- Ba₂RhPt in #38: r²SCAN reflectance at 450 nm 45 %, reflectance at 550 nm 41 %, reflectance at 633 nm 43 %, reflectance at 650 nm 44 %
- Zr₄Sn₂CN in #164: r²SCAN B0 143 GPa
- NaGaTe₂ in #140: HSE calculated smallest direct gap 1.04 eV, calculated band gap with SOC 0.76 eV, calculated Eg^dir (with SOC) 1.05 eV
- WFe₂Pt in #119: r²SCAN σ_abs/V for a small spherical nanoparticle in water at λ = 400–700 nm 7.9 μm²/μm³, σ_abs/V for a small spherical nanoparticle in water at λ = 700–1350 nm 3.9 μm²/μm³